First-principles data

formula  symmetry  method  result
Ru2Zn3  P4132  DFT (r2SCAN)  ε<sub>2</sub>^inter(0.5 eV) 49; ε<sub>2</sub>^inter(0.75 eV) 38; ε<sub>2</sub>^inter(1 eV) 29; ε<sub>2</sub>^inter(1.25 eV) 38; ε<sub>2</sub>^inter(1.5 eV) 34; ε<sub>2</sub>^inter(2 eV) 32
tetragonal BaZn<sub>2</sub>GaP  #107  DFT (r2SCAN)  ε<sub>2</sub>^inter(3 eV) 16; ε<sub>2</sub>^inter(5 eV) 7.4
orthorhombic Pd<sub>2</sub>Cu<sub>5</sub>Zn  #55  DFT (r2SCAN)  ε<sub>2</sub>^inter(0.5 eV) 33; ε<sub>2</sub>^inter(0.75 eV) 33; ε<sub>2</sub>^inter(1 eV) 59; ε<sub>2</sub>^inter(1.25 eV) 40; ε<sub>2</sub>^inter(1.5 eV) 26; ε<sub>2</sub>^inter(2 eV) 14
tetragonal Ag<sub>4</sub>Au<sub>4</sub>Te  #139  DFT (r2SCAN)  ε<sub>2</sub>^inter(3 eV) 8.0; ε<sub>2</sub>^inter(5 eV) 5.4